Calculated properties

Formula; Symmetry; Case; Theory; m_loc of the uppermost Co sites [μ_B]
(1 0 2) Co5Si surface; No. 59; top layer Co5Si, then Co5Si; r²SCAN; 1.83